According to HSE06 + SOC, mobile holes (h⁺) in GaS$_2$ (P$\bar{1}$, no. 2) has a S at carrier concentration 1e+18 cm⁻³ and T = 300 K of 695 μV/K, a S at carrier concentration 1e+19 cm⁻³ and T = 300 K of 497 μV/K, a S at carrier concentration 1e+20 cm⁻³ and T = 300 K of 302 μV/K and a S at carrier concentration 1e+21 cm⁻³ and T = 300 K of 124 μV/K.
According to r²SCAN + SOC, electron transport in Ba$_4$Mg(CN$_2$)$_4$F$_2$ (P2$_1$/c, no. 14) has a S at carrier concentration 1e+18 cm⁻³ and T = 300 K of -613 μV/K, a S at carrier concentration 1e+19 cm⁻³ and T = 300 K of -415 μV/K, a S at carrier concentration 1e+20 cm⁻³ and T = 300 K of -223 μV/K and a S at carrier concentration 1e+21 cm⁻³ and T = 300 K of -75 μV/K.
According to r²SCAN + SOC, holes in Y2Si3O3N4 (P-421m) has a S at carrier concentration 1e+18 cm⁻³ and T = 300 K of 570 μV/K, a S at carrier concentration 1e+19 cm⁻³ and T = 300 K of 373 μV/K, a S at carrier concentration 1e+20 cm⁻³ and T = 300 K of 188 μV/K and a S at carrier concentration 1e+21 cm⁻³ and T = 300 K of 60 μV/K.
At the r²SCAN + SOC level, electron transport in LiInSi$_2$O$_6$ clinopyroxene shows a S at carrier concentration 1e+18 cm⁻³ and T = 300 K of -397 μV/K, a S at carrier concentration 1e+19 cm⁻³ and T = 300 K of -207 μV/K and a S at carrier concentration 1e+20 cm⁻³ and T = 300 K of -65 μV/K.
According to HSE06 + SOC, electrons in defect chalcopyrite CdGa2Se4 (I-4) has a S at carrier concentration 1e+18 cm⁻³ and T = 300 K of -270 μV/K, a S at carrier concentration 1e+19 cm⁻³ and T = 300 K of -105 μV/K and a S at carrier concentration 1e+20 cm⁻³ and T = 300 K of -28 μV/K.
According to HSE06 + SOC, holes in MgZn7O8 (P3m1) has a S at carrier concentration 1e+18 cm⁻³ and T = 300 K of 643 μV/K, a S at carrier concentration 1e+19 cm⁻³ and T = 300 K of 446 μV/K, a S at carrier concentration 1e+20 cm⁻³ and T = 300 K of 254 μV/K and a S at carrier concentration 1e+21 cm⁻³ and T = 300 K of 104 μV/K.
According to r²SCAN + SOC, electron transport in LuAuGe (P6$_3$mc, no. 186) (remark: The undoped crystal's own electrons and holes change the coefficient by 10 μV/K or more up to 10²¹ per cm³ at 300 K, up to 10²¹ at 600 K and up to 10²¹ at 900 K, and the second set's often at heavier doping and lower temperature too. Those values hang on the overlap, and on giving electrons and holes the same relaxation time. r2SCAN can close a real gap) has a S at carrier concentration 1e+18 cm⁻³ and T = 300 K of -46 μV/K, a S at carrier concentration 1e+19 cm⁻³ and T = 300 K of -47 μV/K, a S at carrier concentration 1e+20 cm⁻³ and T = 300 K of -57 μV/K and a S at carrier concentration 1e+21 cm⁻³ and T = 300 K of -61 μV/K.
According to HSE06 + SOC, mobile holes (h⁺) in RbVO$_2$(SO$_4$)·3H$_2$O (P2$_1$, no. 4) (remark: The holes are so heavy that they may hop rather than move in bands, which the calculation assumes) has a S at carrier concentration 1e+18 cm⁻³ and T = 300 K of 795 μV/K, a S at carrier concentration 1e+19 cm⁻³ and T = 300 K of 596 μV/K, a S at carrier concentration 1e+20 cm⁻³ and T = 300 K of 398 μV/K and a S at carrier concentration 1e+21 cm⁻³ and T = 300 K of 198 μV/K.
According to r²SCAN + SOC, mobile holes (h⁺) in KPrPdO$_3$ (C2/m, no. 12) (remark: The undoped crystal's own electrons and holes change the coefficient by 10 μV/K or more up to 10¹⁸ per cm³ at 600 K and up to 10²⁰ at 900 K, and the second set's often at heavier doping and lower temperature too. Those values, of which some even have their sign reversed, hang on the gap, and on giving electrons and holes the same relaxation time. r2SCAN usually makes a gap too narrow. In the DFT code and without spin-orbit coupling, HSE06 gives these bands a gap of 2.33 eV) has a S at carrier concentration 1e+18 cm⁻³ and T = 300 K of 760 μV/K, a S at carrier concentration 1e+19 cm⁻³ and T = 300 K of 562 μV/K, a S at carrier concentration 1e+20 cm⁻³ and T = 300 K of 364 μV/K and a S at carrier concentration 1e+21 cm⁻³ and T = 300 K of 168 μV/K.
At the r²SCAN + SOC level, mobile holes (h⁺) in Al$_2$CTe (I$\bar{4}$2d, no. 122) (remark: The undoped crystal's own electrons and holes change the coefficient by 10 μV/K or more up to 10¹⁸ per cm³ at 900 K, and the second set's often at heavier doping and lower temperature too. Those values hang on the gap, and on giving electrons and holes the same relaxation time. r2SCAN usually makes a gap too narrow. HSE06 gives these bands a gap of 1.26 eV) shows a S at carrier concentration 1e+18 cm⁻³ and T = 300 K of 550 μV/K, a S at carrier concentration 1e+19 cm⁻³ and T = 300 K of 360 μV/K, a S at carrier concentration 1e+20 cm⁻³ and T = 300 K of 204 μV/K and a S at carrier concentration 1e+21 cm⁻³ and T = 300 K of 83 μV/K.
According to HSE06 + SOC, mobile holes (h⁺) in HfGeTe (P4/nmm, no. 129) has a S at carrier concentration 1e+20 cm⁻³ and T = 300 K of -3 μV/K.
At the r²SCAN + SOC level, mobile holes (h⁺) in hR6-CaSi$_2$ (remark: The undoped crystal's own electrons and holes change the coefficient by 10 μV/K or more up to 10²¹ per cm³ at 300 K, up to 10²¹ at 600 K and up to 10²¹ at 900 K, and the second set's often at heavier doping and lower temperature too. Those values, of which some even have their sign reversed, hang on the overlap, and on giving electrons and holes the same relaxation time. r2SCAN can close a real gap. HSE06 gives these bands no gap) shows a S at carrier concentration 1e+18 cm⁻³ and T = 300 K of -11 μV/K, a S at carrier concentration 1e+19 cm⁻³ and T = 300 K of -11 μV/K, a S at carrier concentration 1e+20 cm⁻³ and T = 300 K of -11 μV/K and a S at carrier concentration 1e+21 cm⁻³ and T = 300 K of -13 μV/K.
According to r²SCAN + SOC, electron transport in Ca$_4$V$_2$O$_9$ (P$\bar{3}$c1, no. 165) (remark: The electrons are so heavy that they may hop rather than move in bands, which the calculation assumes) has a S at carrier concentration 1e+18 cm⁻³ and T = 300 K of -791 μV/K, a S at carrier concentration 1e+19 cm⁻³ and T = 300 K of -592 μV/K, a S at carrier concentration 1e+20 cm⁻³ and T = 300 K of -394 μV/K and a S at carrier concentration 1e+21 cm⁻³ and T = 300 K of -192 μV/K.
At the HSE06 + SOC level, mobile holes (h⁺) in Cs$_3$SiF$_7$ (P4/mbm, no. 127) shows a S at carrier concentration 1e+18 cm⁻³ and T = 300 K of 794 μV/K, a S at carrier concentration 1e+19 cm⁻³ and T = 300 K of 595 μV/K, a S at carrier concentration 1e+20 cm⁻³ and T = 300 K of 397 μV/K and a S at carrier concentration 1e+21 cm⁻³ and T = 300 K of 194 μV/K.
At the HSE06 + SOC level, electron transport in Ba$_2$Zn$_2$Sb$_2$O (P6$_3$/mmc, no. 194) shows a S at carrier concentration 1e+18 cm⁻³ and T = 300 K of -472 μV/K, a S at carrier concentration 1e+19 cm⁻³ and T = 300 K of -278 μV/K, a S at carrier concentration 1e+20 cm⁻³ and T = 300 K of -108 μV/K and a S at carrier concentration 1e+21 cm⁻³ and T = 300 K of -29 μV/K.
At the HSE06 + SOC level, electron transport in CuScSeS (C2/m, no. 12) shows a S at carrier concentration 1e+18 cm⁻³ and T = 300 K of -605 μV/K, a S at carrier concentration 1e+19 cm⁻³ and T = 300 K of -406 μV/K, a S at carrier concentration 1e+20 cm⁻³ and T = 300 K of -210 μV/K and a S at carrier concentration 1e+21 cm⁻³ and T = 300 K of -56 μV/K.